Simulation summary

* amorphous O66.67Zr33.33, interstitial Br (Br_i): HSE (remark: this method missed its lab check; a learned potential made the glass; only 3 of 6 sites gave a value) standard deviation over sites of the vertical level above valence band (charge +1 to 0) 0.20 eV
* AcAg3Sc2O6 in P63/mcm, #193: r²SCAN energy of formation -2.4 eV/atom
* Ag3InAl2Se6 in I-4, #82, Pb replacing Al (PbAl) (site 3 of 3), 1/4 substitution: HSE (remark: doubtful: it includes the strain energy of another functional's geometry) substitution energy 2.4 eV
* Tl2Pt2O7 pyrochlore: r²SCAN mean phonon frequency (Tl) 106 cm-1, mean phonon frequency (Pt) 207 cm-1, mean phonon frequency (O) 479 cm-1